We ran r2SCAN on SrPd$_{3}$Al$_{2}$ (space group Cmcm, No. 63) and found that its permittivity at 633 nm (ε1) is -11 and its permittivity at 633 nm (ε2) is 13.